DFT results

ZnLa3Mg2 [Cmmm] by PET-OMat-S (machine-learned potential) -> unit cell volume (Z = 2) 354.5 Å³, volume per atom 29.54 Å³